According to r²SCAN, ZnZr₆C₄ in Cmcm, no. 63 has a shear modulus of 114 GPa, a Young's modulus of 280 GPa, a Poisson ratio of 0.23, a density of 6.56 g/cm³, a hydrostatic bulk modulus of 172 GPa and a universal anisotropy index of 0.11. At the r²SCAN level, Rh₅Sc in Cmmm, no. 65 shows a unscreened plasma energy of free electrons of 4.95 eV, a least unscreened plasma energy over polarisations of 3.74 eV, a lowest plasmon of 9.67 eV, a plasmonic quality −ε1/ε2 at 633 nm of 0.53, a sunlight absorbed by an opaque piece of 27 % and a daylight through a 10 nm film of 13 %. At the r²SCAN+rVV10 level, C₁₀H₁₈O₆Zn in P2₁/c, no. 14 shows a nearest neighbours (H–O) of 0.98 Å, a nearest neighbours (H–C) of 1.08 Å, a nearest neighbours (C–O) of 1.27 Å and a nearest neighbours (Zn–O) of 2.03 Å. According to r²SCAN+rVV10, Pm-3m ThRh3(110) on Fd-3m C(110) has a shortest distance across of 2.06 Å. According to r²SCAN, CsCl-type sodium hydride has a calculated band gap of 1.60 eV. According to r²SCAN, Al₈Mn₄La in I4/mmm, no. 139 (remark: without LO-TO splitting) has a highest zone-center phonon of 357 cm⁻¹. According to r²SCAN+U+rVV10, Mo₂Rb₃Br₉ in P6₃/mmc, no. 194 has a hole mass (in the ab plane) of 3.4 m_e. According to r²SCAN+rVV10, CdCa₂BaCl₈ in P2/m, no. 10 has a nearest neighbours (Cd–Cl) of 2.61 Å, a nearest neighbours (Ca–Cl) of 2.72 Å and a nearest neighbours (Ba–Cl) of 3.01 Å.